r²SCAN run on Rb7Au4H [C2/m, No. 12] finished: principal component of the electric field gradient at the hydrogen site = 0.13 ×10²¹ V/m², η of the EFG at H = 0.32, H quadrupolar coupling magnitude = 0.0092 MHz, highest-frequency H NQR line = 0.0076 MHz
r2SCAN+rVV10 run on CsLuFeS3 [Cmcm, No. 63] finished: principal component of the electric field gradient at the cesium site = 7.61 ×10²¹ V/m², η of the EFG at Cs = 0.62, Cs quadrupolar coupling magnitude = 0.631 MHz, highest-frequency Cs NQR line = 0.130 MHz, principal component of the electric field gradient at the lutetium site = 7.01 ×10²¹ V/m², η of the EFG at Lu = 0.57
r²SCAN run on Hf4MoPd [P4/mmm] finished: principal component of the electric field gradient at the molybdenum site = 5.08 ×10²¹ V/m², η of the EFG at Mo = 0.00, Mo quadrupolar coupling magnitude = 2.70 MHz, highest-frequency Mo NQR line = 0.811 MHz, principal component of the electric field gradient at the palladium site = -6.92 ×10²¹ V/m², η of the EFG at Pd = 0.00
r²SCAN run on LiPbScO4 [Imma, No. 74] finished: principal component of the electric field gradient at the scandium site = -2.37 ×10²¹ V/m², η of the EFG at Sc = 0.86, Sc quadrupolar coupling magnitude = 12.6 MHz, highest-frequency Sc NQR line = 2.49 MHz
r2SCAN+rVV10 run on NH4CaBr3 [P21] finished: principal component of the electric field gradient at the calcium site = 0.69 ×10²¹ V/m², η of the EFG at Ca = 0.54, Ca quadrupolar coupling magnitude = 0.679 MHz, highest-frequency Ca NQR line = 0.141 MHz, principal component of the electric field gradient at the nitrogen site = -0.22 ×10²¹ V/m², η of the EFG at N = 0.36
r²SCAN run on HfZr2NiPd3As4 [Pm, No. 6] finished: principal component of the electric field gradient at the hafnium site = 11.5 ×10²¹ V/m², η of the EFG at Hf = 0.53, Hf quadrupolar coupling magnitude = 936 MHz, highest-frequency Hf NQR line = 195 MHz, principal component of the electric field gradient at the nickel site = 4.26 ×10²¹ V/m², η of the EFG at Ni = 0.26
r²SCAN run on Cs3SrMg2H9 [P-3m1, No. 164] finished: principal component of the electric field gradient at the strontium site = -0.77 ×10²¹ V/m², η of the EFG at Sr = 0.00, Sr quadrupolar coupling magnitude = 5.69 MHz, highest-frequency Sr NQR line = 0.948 MHz, principal component of the electric field gradient at the magnesium site = 0.14 ×10²¹ V/m², η of the EFG at Mg = 0.00
r2SCAN+U run on Rb2KWF6 [Fm-3m] finished: principal component of the electric field gradient at the rubidium site = 0.00 ×10²¹ V/m², principal component of the electric field gradient at the potassium site = 0.00 ×10²¹ V/m², principal component of the electric field gradient at the tungsten site = 0.00 ×10²¹ V/m², principal component of the electric field gradient at the fluorine site = 6.46 ×10²¹ V/m², η of the EFG at F = 0.00
r2SCAN+U run on MnCr2AsO8 [Cmmm, No. 65] finished: principal component of the electric field gradient at the manganese site = -4.29 ×10²¹ V/m², η of the EFG at Mn = 0.59, Mn quadrupolar coupling magnitude = 34.3 MHz, highest-frequency Mn NQR line = 9.71 MHz, principal component of the electric field gradient at the chromium site = 4.88 ×10²¹ V/m², η of the EFG at Cr = 0.77
r²SCAN run on Fe2RhIr3 [Cmcm, No. 63] finished: principal component of the electric field gradient at the rhodium site = 1.21 ×10²¹ V/m²
r²SCAN run on Ac5Sn2O12 [C2/m, No. 12] finished: principal component of the electric field gradient at the tin site = 7.72 ×10²¹ V/m², η of the EFG at Sn = 0.91
r2SCAN+rVV10 run on C14H20N2NiO8S2 [P-1] finished: principal component of the electric field gradient at the nitrogen site = -6.45 ×10²¹ V/m², η of the EFG at N = 0.03, N quadrupolar coupling magnitude = 3.19 MHz, highest-frequency N NQR line = 2.41 MHz, principal component of the electric field gradient at the nickel site = -6.30 ×10²¹ V/m², η of the EFG at Ni = 0.08
r2SCAN+rVV10 run on RbAgHgCl5 [C2/c, No. 15] finished: principal component of the electric field gradient at the rubidium site = -3.61 ×10²¹ V/m², η of the EFG at Rb = 0.96, Rb quadrupolar coupling magnitude = 11.6 MHz, highest-frequency Rb NQR line = 6.65 MHz, principal component of the electric field gradient at the silver site = 7.89 ×10²¹ V/m²
r²SCAN run on HfAu4Ga [Cmmm, No. 65] finished: principal component of the electric field gradient at the hafnium site = -18.1 ×10²¹ V/m², Hf quadrupolar coupling magnitude = 1473 MHz, highest-frequency Hf NQR line = 315 MHz, principal component of the electric field gradient at the gallium site = -1.24 ×10²¹ V/m², η of the EFG at Ga = 0.60
r²SCAN run on NaYbAs2O7 [C2, No. 5] finished: principal component of the electric field gradient at the sodium site = 1.62 ×10²¹ V/m², η of the EFG at Na = 0.42, Na quadrupolar coupling magnitude = 4.08 MHz, highest-frequency Na NQR line = 2.10 MHz, principal component of the electric field gradient at the arsenic site = 13.1 ×10²¹ V/m², η of the EFG at As = 0.10
r2SCAN+rVV10 run on C12H9Cl2CuN3S [Cc, No. 9] finished: principal component of the electric field gradient at the copper site = -8.34 ×10²¹ V/m², η of the EFG at Cu = 0.86, Cu quadrupolar coupling magnitude = 44.4 MHz, highest-frequency Cu NQR line = 24.8 MHz, principal component of the electric field gradient at the sulfur site = -28.4 ×10²¹ V/m², η of the EFG at S = 0.84
r²SCAN run on Na2Ag2HfSe4 [C2/m] finished: principal component of the electric field gradient at the hafnium site = -9.40 ×10²¹ V/m², η of the EFG at Hf = 0.93, Hf quadrupolar coupling magnitude = 766 MHz, highest-frequency Hf NQR line = 149 MHz
r2SCAN+rVV10 run on C12H14I6N2 [P-1] finished: principal component of the electric field gradient at the nitrogen site = -2.20 ×10²¹ V/m², η of the EFG at N = 0.14, N quadrupolar coupling magnitude = 1.09 MHz, highest-frequency N NQR line = 0.853 MHz
r²SCAN run on CaPd4In6 [P-6m2, No. 187] finished: principal component of the electric field gradient at the calcium site = -1.11 ×10²¹ V/m², η of the EFG at Ca = 0.00, Ca quadrupolar coupling magnitude = 1.09 MHz, highest-frequency Ca NQR line = 0.234 MHz
r²SCAN run on Sc2AuZn [P4/mmm] finished: principal component of the electric field gradient at the scandium site = -1.62 ×10²¹ V/m², η of the EFG at Sc = 0.84, Sc quadrupolar coupling magnitude = 8.64 MHz, highest-frequency Sc NQR line = 1.71 MHz, principal component of the electric field gradient at the zinc site = -2.24 ×10²¹ V/m², η of the EFG at Zn = 0.00
r²SCAN run on Ti6NiCu [I4/mmm, No. 139] finished: principal component of the electric field gradient at the nickel site = -0.43 ×10²¹ V/m², η of the EFG at Ni = 0.79, Ni quadrupolar coupling magnitude = 1.67 MHz, highest-frequency Ni NQR line = 0.915 MHz, principal component of the electric field gradient at the copper site = -2.74 ×10²¹ V/m², η of the EFG at Cu = 0.04
r2SCAN+rVV10 run on C24H30S2Se4 [P-1, No. 2] finished: principal component of the electric field gradient at the sulfur site = 16.8 ×10²¹ V/m², η of the EFG at S = 0.65, S quadrupolar coupling magnitude = 28.1 MHz, highest-frequency S NQR line = 15.0 MHz
r2SCAN+rVV10 run on BaLaCuTe3 [Cmcm, No. 63] finished: principal component of the electric field gradient at the barium site = -3.79 ×10²¹ V/m², η of the EFG at Ba = 0.57, Ba quadrupolar coupling magnitude = 21.6 MHz, highest-frequency Ba NQR line = 11.4 MHz, principal component of the electric field gradient at the lanthanum site = -1.28 ×10²¹ V/m², η of the EFG at La = 0.89
r²SCAN run on ScMg3Ag2 [Pmc21] finished: principal component of the electric field gradient at the scandium site = -1.95 ×10²¹ V/m², η of the EFG at Sc = 0.79, Sc quadrupolar coupling magnitude = 10.4 MHz, highest-frequency Sc NQR line = 2.07 MHz
r²SCAN run on TaNbC [Pnma, No. 62] finished: principal component of the electric field gradient at the tantalum site = -18.6 ×10²¹ V/m², η of the EFG at Ta = 0.55, Ta quadrupolar coupling magnitude = 1427 MHz, highest-frequency Ta NQR line = 296 MHz, principal component of the electric field gradient at the niobium site = -3.46 ×10²¹ V/m², η of the EFG at Nb = 0.01
r²SCAN run on Ca2Pt4AgGa3 [P-4m2] finished: principal component of the electric field gradient at the calcium site = 1.89 ×10²¹ V/m², η of the EFG at Ca = 0.20, Ca quadrupolar coupling magnitude = 1.86 MHz, highest-frequency Ca NQR line = 0.397 MHz, principal component of the electric field gradient at the silver site = -0.44 ×10²¹ V/m², η of the EFG at Ag = 0.00
r²SCAN run on Ba3TiIr2O9 [P63/mmc] finished: principal component of the electric field gradient at the titanium site = 1.01 ×10²¹ V/m², η of the EFG at Ti = 0.00, Ti quadrupolar coupling magnitude = 6.05 MHz, highest-frequency Ti NQR line = 1.30 MHz
r²SCAN run on SrPtAl3 [Pnma, No. 62] finished: principal component of the electric field gradient at the strontium site = 5.32 ×10²¹ V/m², η of the EFG at Sr = 0.35, Sr quadrupolar coupling magnitude = 39.2 MHz, highest-frequency Sr NQR line = 6.47 MHz
r2SCAN+rVV10 run on CsLa2CuTeSe3 [Cmcm, No. 63] finished: principal component of the electric field gradient at the tellurium site = -2.79 ×10²¹ V/m², η of the EFG at Te = 0.36
r2SCAN+U run on Zr11VO24 [P1, No. 1] finished: principal component of the electric field gradient at the vanadium site = 9.62 ×10²¹ V/m², η of the EFG at V = 0.28, V quadrupolar coupling magnitude = 12.1 MHz, highest-frequency V NQR line = 2.57 MHz
r²SCAN run on Ba2Mg15Zn2 [R-3m, No. 166] finished: principal component of the electric field gradient at the barium site = -0.37 ×10²¹ V/m², η of the EFG at Ba = 0.00, Ba quadrupolar coupling magnitude = 2.12 MHz, highest-frequency Ba NQR line = 1.06 MHz, principal component of the electric field gradient at the zinc site = -1.45 ×10²¹ V/m², η of the EFG at Zn = 0.00
r2SCAN+U+rVV10 run on Mn5CrO12 [C2/m, No. 12] finished: principal component of the electric field gradient at the chromium site = 11.5 ×10²¹ V/m², η of the EFG at Cr = 0.00, Cr quadrupolar coupling magnitude = 41.7 MHz, highest-frequency Cr NQR line = 20.8 MHz